CdGeN2 (R-3m) was studied in PET-MAD-S 1.6 (machine-learned potential), where its frequency of the lowest Γ-point optical mode (negative values denote imaginary frequencies) equals 105.5 cm⁻¹, its directionally averaged lattice thermal conductivity κL at 300 K equals 6.922 W/(m K), its basal-plane (⊥ c) lattice thermal conductivity at T = 300 K equals 7.415 W/(m K), its lattice thermal conductivity in the c direction at 300 K equals 5.937 W/(m K) and its average κL at 300 K (isotopically pure) equals 7.054 W/(m K).